Simulation summary

compound; symmetry; method; result
titanium dioxide(B); -; Buckingham (force field); "cell volume V 286.5 Å³; number of atoms in the cell 24"
Y2GeCl2; P-3m1; r2SCAN+rVV10; "cell volume V 131.1 Å³; number of formula units Z 1; volume per atom 26.21 Å³"
tetragonal Cu1 Ir2 Pt1; P4/mmm, tetragonal; mBEEF; "cell volume V 53.34 Å³; number of formula units Z 1"
tetragonal Hf1 O6 Sn2 Zr1; P4/mmm, tetragonal; PBEsol; cell volume V (10 atoms) 139.1 Å³
ScTaN2; P63/mmc; HSE06; "cell volume V 84.99 Å³; number of formula units Z 2; volume per atom 10.62 Å³"
MoSi3C4; P3m1; r2SCAN; "cell volume V 87.75 Å³; number of atoms in the cell 8"
trigonal P1 Pd2 Te3; P-3m1, trigonal; PBEsol; "cell volume V 264.9 Å³; number of formula units Z 2"
tetragonal In1 Mg2 Ta1; P4/mmm, tetragonal; SOGGA11; "cell volume V 82.77 Å³; number of formula units Z 1"
Ag2VAsO6; P-1; r2SCAN; cell volume V (20 atoms) 261.3 Å³
trigonal Li2 Nd1 Te2; P-3m1, trigonal; r2SCAN+rVV10; cell volume V (10 atoms) 263.7 Å³
trigonal Al1 Re8 Ti2 Zr1; P3m1, trigonal; PBEsol; "cell volume V 193.6 Å³; number of atoms in the cell 12"
tetragonal Ag1 Ti1 Zr2; P4/mmm, tetragonal; WC; "cell volume V 77.63 Å³; number of atoms in the cell 4"
tetragonal Ca2 Ni11 Pd1 Ta2; I4/mmm, tetragonal; SevenNet-0 (machine-learned potential); "cell volume V 434.8 Å³; number of formula units Z 2"
Nb3As; Pm-3n; r2SCAN+SOC; "cell volume V 134.6 Å³; number of atoms in the cell 8"
trigonal Cu1 Mn1 Na1 Te2; P3m1, trigonal; BEEF-vdW; "cell volume V 132.4 Å³; number of formula units Z 1"
SiGe7; Amm2; r2SCAN; "cell volume V 380.2 Å³; number of atoms in the cell 16"